Computed values

Q: What does TASK give for orthorhombic TaBiV₂O₁₀ (Amm2, orthorhombic) (at the lattice parameters of TaNbV₂O₁₀)?
A: The calculated band gap is 1.8 eV.

Q: What does r²SCAN give for orthorhombic Y₇Rh₂Pd₂ (Imm2, orthorhombic)?
A: The EFG Vzz (Rh) is -7.62 ×10²¹ V/m² and the Rh quadrupolar asymmetry parameter ηQ is 0.72.

Q: What does r²SCAN+D4 give for rhombohedral NaAlS₂ (R-3m, rhombohedral)?
A: The lowest zone-center optical phonon frequency (negative if imaginary) is -111.8 cm⁻¹, the average high-frequency dielectric constant is 4.865 and the n_avg (long-wavelength limit, mean over directions) is 2.206.

Task: estimate the HISS result for tetragonal Pt₂RhAl (P4/mmm, tetragonal).
Answer: lowest zone-center optical phonon frequency (negative if imaginary) 102.3 cm⁻¹

Q: What does r²SCAN+rVV10 give for Sr5InS6 (C2/m)?
A: The effective mass of electrons is 7.50 m_0.

Q: What does WC give for Zn2In3 (P-3m1)?
A: The V/N is 22 Å³/atom.

Task: estimate the r²SCAN result for monoclinic LaSbO (C2/m, monoclinic).
Answer: average net Bader charge per La atom 1.97 e, average net Bader charge per Sb atom -0.60 e and average net Bader charge per O atom -1.38 e

Task: estimate the r²SCAN result for trigonal K₂TeF₆ (P31c, trigonal).
Answer: ΔHf -2.7 eV per atom

Task: estimate the r²SCAN+rVV10 result for tetragonal Cs₄AuICl₂ (I4/mmm, tetragonal).
Answer: average Bader volume of Cs 40.9 Å^3, average Bader volume of Au 50.0 Å^3, average Bader volume of I 57.3 Å^3 and average Bader volume of Cl 43.7 Å^3

Task: estimate the r²SCAN with spin–orbit coupling result for electrons in SnGe2Si (I-42d) (remark: The undoped crystal's own electrons and holes change the coefficient by 10 μV/K or more up to 10¹⁸ per cm³ at 600 K and up to 10¹⁹ at 900 K, and the second set's often at heavier doping and lower temperature too. Those values hang on the gap, and on giving electrons and holes the same relaxation time. r2SCAN usually makes a gap too narrow. HSE06 gives these bands a gap of 0.92 eV).
Answer: (PF/τ)_max (300 K, abs(S) ≥ 100 μV/K) 20 ×10¹⁰ W/(m K² s)

In the lab, CsCuS6 (P-1) shows a band gap of 2.2 eV.
Task: estimate the HLE17 result for CsCuS6 (P-1) (on the r2SCAN+rVV10 structure).
Answer: calculated band gap 1.4 eV

Q: What does SOGGA give for Sr2CaTe3 (P-3m1)?
A: The ΔHf is -1.6 eV per atom.